CsTmZnSe3 (Cmcm), N substitutional on Se (N_Se), 4c (0, 0.95, 0.25); r2SCAN+rVV10 with HSE06 band edges (remark: further charges may be stable; 4f levels left out); transition level above valence band (0/-1) 0.43 eV; transition level below conduction band (0/-1) 2.64 eV
Cd3ZnO4 (Pmn21), interstitial H; r2SCAN with HSE06 band edges; transition level above valence band (+1/0) 1.29 eV; transition level below conduction band (+1/0) 0.01 eV